Calculated properties

Task: estimate the r2SCAN+rVV10 result for LuOCl (Pmmn).
Answer: computed bandgap 5.52 eV